r2SCAN+U gives monoclinic WAcO4 [C2/c] an E above hull of 77 meV per atom and a density ρ of 8.98 g/cc.
r²SCAN gives monoclinic NpRb3O4 [P2/c] an E above hull of 0.0 meV per atom, a cohesive energy Ec of 4.65 eV/atom, a density ρ of 5.78 g/cc and an E_form (SOC) of -2.418 eV/atom.
r2SCAN+rVV10 predicts that trigonal CdCsAsCl6 [P312] has an E above hull of 82 meV per atom, a cohesive energy Ec of 2.81 eV/atom and a density ρ of 3.01 g/cc.
r2SCAN+rVV10 predicts that trigonal ordered Mg0.5Zn0.5Te [P3m1] has an E above hull of 27 meV per atom, a cohesive energy Ec of 2.88 eV/atom, a density ρ of 4.66 g/cc and an E_form (SOC) of -0.745 eV/atom.
r2SCAN+rVV10 gives C20H10F8N2 [P21] an E above hull of 333 meV per atom, a cohesive energy Ec of 5.25 eV/atom and a density ρ of 1.82 g/cc.
r2SCAN+rVV10 predicts that tetragonal TlLiCl4 [P-42c] has an E above hull of 51 meV per atom, a cohesive energy Ec of 2.82 eV/atom, a density ρ of 3.69 g/cc and an E_form (SOC) of -1.274 eV/atom.
r²SCAN predicts that tetragonal ZrTlRb2OF5 [I4mm] has an E above hull of 74 meV per atom, a cohesive energy Ec of 4.75 eV/atom, a density ρ of 4.67 g/cc and an E_form (SOC) of -3.079 eV/atom.
r²SCAN predicts that tetragonal Pa2BaNa2O7 [I4/mmm] has an E above hull of 7 meV per atom, a cohesive energy Ec of 6.36 eV/atom, a density ρ of 6.39 g/cc and an E_form (SOC) of -3.307 eV/atom.
r2SCAN+rVV10 predicts that C7H7BrN2S [P-1] has an E above hull of 240 meV per atom, a cohesive energy Ec of 4.74 eV/atom and a density ρ of 1.85 g/cc.
r2SCAN+rVV10 predicts that monoclinic CdAt3 [C2] has an E above hull of 26 meV per atom, a density ρ of 7.02 g/cc and an E_form (SOC) of -0.287 eV/atom.
r2SCAN+U+rVV10 predicts that cubic FeNa4I6F [F-43m] has an E above hull of 186 meV per atom, a density ρ of 3.22 g/cc and an E_form (SOC) of -1.157 eV/atom.
r²SCAN gives CsNa(ClO3)2 [C2/c] an E above hull of 135 meV per atom, a cohesive energy Ec of 2.89 eV/atom and a density ρ of 2.82 g/cc.